Task: estimate the r2SCAN+rVV10 result for BaAg2PbCl6 (R3, no. 146).
Answer: atomic volume 27.6 Å³ per atom

Task: estimate the r²SCAN result for YAg5Zn7 (Imm2, no. 44).
Answer: atomic volume 17.0 Å³ per atom

Q: What does r²SCAN give for Nd3TaO7 (Cmcm, no. 63)?
A: The Pugh's ductility index (B/G) is 1.71, the longitudinal elastic wave velocity (v_l) is 5.73 km/s, the sound velocity v_T (shear mode) is 3.28 km/s, the mean sound velocity v_m is 3.65 km/s, the Debye temperature is 447 K and the minimum lattice thermal conductivity κ_min is 1.2 W/m-K.

Task: estimate the HSE result for Y23AgAl8O48 (Pm, no. 6).
Answer: computed band gap in the presence of spin-orbit coupling 2.63 eV

Task: estimate the r²SCAN result for Mo2Al8Si (C2/m).
Answer: atomic volume 16.0 Å³ per atom

Task: estimate the r²SCAN result for amorphous 56.5SnO2·38.7ZnO·4.7In2O3 (remark: a learned potential made the glass).
Answer: static dielectric constant ε_0 14.731

Q: What does r²SCAN give for ScTi2Zn9 (R-3m, no. 166)?
A: The main component V_zz of the EFG tensor at Sc is 0.50 ×10²¹ V/m², the asymmetry parameter of the electric field gradient at Sc is 0.00, the Sc quadrupolar coupling magnitude is 2.69 MHz, the highest ν_NQR(Sc) is 0.576 MHz, the main component V_zz of the EFG tensor at Ti is 0.67 ×10²¹ V/m² and the asymmetry parameter of the electric field gradient at Ti is 0.00.

Task: estimate the dielectric-dependent PBE0 result for an a-Y2O3 gate dielectric on gallium arsenide (remark: a learned potential made the glass; this method failed its lab check).
Answer: computed gate dielectric bandgap 5.464 eV

Task: estimate the r2SCAN+rVV10 result for IrBi2 (Pnnm, no. 58).
Answer: main component V_zz of the EFG tensor at Bi -34.6 ×10²¹ V/m², asymmetry parameter of the electric field gradient at Bi 0.06, Bi quadrupolar coupling magnitude 353 MHz and highest ν_NQR(Bi) 58.9 MHz

Task: estimate the HSE result for SrFe2IrO6(O2) (P-1, no. 2).
Answer: computed E_gap 0.90 eV

Q: What does r²SCAN give for Hf2FeCu (Fm-3m, no. 225)?
A: The Curie temperature T_C is 441 K, the T_MFA is 522 K, the Curie–Weiss temperature is 522 K and the bandwidth of spin-wave excitations is 263 meV.

Task: estimate the r2SCAN+rVV10 result for AgS2 (C2/m, no. 12).
Answer: mean net atomic charge of Ag from Bader analysis 0.46 e and mean net atomic charge of S from Bader analysis -0.23 e

Task: estimate the HSE06 + SOC result for CsMo3S3 (P63/m, no. 176).
Answer: thermopower of the undoped material at 300 K assuming DOS-proportional scattering -1 uV/K, thermopower of the undoped material at 600 K assuming DOS-proportional scattering -4 uV/K and thermopower of the undoped material at 900 K assuming DOS-proportional scattering -5 uV/K

Task: estimate the r²SCAN result for GaCr2Ti2S8 (Imm2, no. 44).
Answer: main component V_zz of the EFG tensor at Ga -1.70 ×10²¹ V/m², asymmetry parameter of the electric field gradient at Ga 0.41, Ga quadrupolar coupling magnitude 7.05 MHz, highest ν_NQR(Ga) 3.62 MHz, main component V_zz of the EFG tensor at Cr -1.03 ×10²¹ V/m² and asymmetry parameter of the electric field gradient at Cr 0.02

Task: estimate the r²SCAN result for Mg2B24C (P-4n2, no. 118).
Answer: electron effective mass for density of states calculations 0.72 m_0, N_C (300 K) 1.5e+19 cm⁻³, energy difference between the first and second conduction bands 0.00 eV, effective mass of a hole (m*_h) 0.89 m_0, hole DOS effective mass 1.6 m_0 and 300 K effective density of valence-band states N_V 5.3e+19 cm⁻³

Task: estimate the HSE result for InGa2P3 (I-4m2) (at 2 GPa).
Answer: atomic volume 21.5 Å³ per atom

Task: estimate the r2SCAN+rVV10 result for the (001) surface of Cs3HgBr5 (Pnma) (ending in Br over Cs, from the bulk band edges).
Answer: surface ionization energy 6.18 eV

Q: What does r2SCAN+rVV10 give for AuZnBi (R-3m)?
A: The free-carrier plasma frequency is 7.53 eV, the square root of the mean-square Fermi velocity is 11.2 ×10⁵ m/s, the ρλ is 10.1 ×10⁻¹⁶ Ω m², the ω_p,min is 6.27 eV, the highest plasma frequency ω_p in any direction is 8.09 eV and the ρ × λ (best axis) is 8.94 ×10⁻¹⁶ Ω m².

Task: estimate the r2SCAN with HSE06 band edges result for a Pd antisite on the Sb site in CuPdSbS3 (P212121, no. 19) (in the growth that favours it most) (remark: further charges may be stable).
Answer: defect formation energy at the valence band maximum (q = +1) 1.72 eV, defect formation energy at the valence band maximum (q = -1) 1.71 eV, defect formation energy at the valence band maximum (q = -2) 3.26 eV and defect formation energy at the valence band maximum (q = -3) 4.93 eV

Q: What does r2SCAN+U give for CaCrO(PO4) (C2/c)?
A: The energy offset ΔE to the next same-spin valence band is 0.00 eV.

Q: What does GGA-PBEsol give for Li5CuSb2S8 (P1)?
A: The crystal density is 2.954 g/cm³, the nearest-neighbor distance averaged over all atoms is 2.342 angstrom, the lattice constant a is 6.345 angstrom, the cell parameter along the b axis is 6.712 angstrom, the c is 7.895 angstrom and the Cu–neighbour distance averaged over the 4 closest atoms is 2.272 angstrom.

Q: What does r²SCAN give for BaSr2Si3O9 (P-1, no. 2)?
A: The √⟨u²⟩ per Cartesian component for Ba at 0 K is 0.041 angstrom, the √⟨u²⟩ per Cartesian component for Sr at 0 K is 0.041 angstrom, the √⟨u²⟩ per Cartesian component for Si at 0 K is 0.043 angstrom and the √⟨u²⟩ per Cartesian component for O at 0 K is 0.059 angstrom.

Task: estimate the HISS+SOC result for a (010) film of IrRh2In3 (about 13 Å thick ({110} on the underlying cubic axes), with Tl for the outermost In).
Answer: DOS within ~0.2 eV of E_F 0.341 states/eV per atom

Q: What does r2SCAN+rVV10 with HSE06 band edges give for a Li atom occupying a Cd lattice site in ordered Mg0.5Cd0.5Se (R3m, no. 160) (in the growth that favours it most) (remark: further charges may be stable)?
A: The midgap formation energy is 0.34 eV.

Task: estimate the HSE06+D3(BJ) result for a freestanding sheet of SnTeS4 (Pmn21, no. 31) (4 layers).
Answer: computed E_gap 1.32 eV

Q: What does r²SCAN give for Ca2HfPt4Ge3 (P-4m2, no. 115)?
A: The volume-normalised absorption cross-section of a small spherical particle in water over 400–700 nm is 16 μm²/μm³ and the volume-normalised absorption cross-section of a small spherical particle in water over 700–1350 nm is 8.5 μm²/μm³.

Q: What does r2SCAN+rVV10 give for monolayer WS2 on NbN(100)?
A: The unrelaxed W_sep is 1.01 J/m^2, the interface distance d is 2.82 angstrom, the WF of the contact is 3.21 eV and the vacuum level change (sheet-covered minus bare surface) is 0.902 eV.

Q: What does HSE give for NaCu2PSe4 (I-42m)?
A: The largest normal-mode wavenumber at the simulation cell's Brillouin-zone center is 415.5 cm-1.

Task: estimate the r2SCAN+rVV10 and r2SCAN result for MoTeSe (R3m).
Answer: 11 component of the elastic stiffness tensor in Voigt notation 155 GPa, 12 component of the elastic stiffness tensor in Voigt notation 38.5 GPa, 13 component of the elastic stiffness tensor in Voigt notation 15.3 GPa, 33 component of the elastic stiffness tensor in Voigt notation 43.0 GPa, 44 component of the elastic stiffness tensor in Voigt notation 14.7 GPa and 14 component of the elastic stiffness tensor in Voigt notation 3.5 GPa

Task: estimate the r²SCAN result for Sr3O(CO4) (I4/mcm, no. 140).
Answer: ΔE_hull 71 meV/atom, cohesive energy per atom 5.64 eV/atom and crystal density 5.06 g/cm³

Task: estimate the HSE result for the La–Y complex (La_{Zr}–Y_{Zr}) in monoclinic zirconium dioxide.
Answer: pair binding energy (positive if bound) for La_{Zr}^{0} + Y_{Zr}^{0} → (La_{Zr}–Y_{Zr})^{0} 0.83 eV and pair binding energy (positive if bound) for La_{Zr}^{1-} + Y_{Zr}^{1-} → (La_{Zr}–Y_{Zr})^{2-} -0.13 eV

Task: estimate the r2SCAN+U and HSE06 result for CaFe2O4 (Pnma).
Answer: highest LO frequency of the IR-active modes 663 cm-1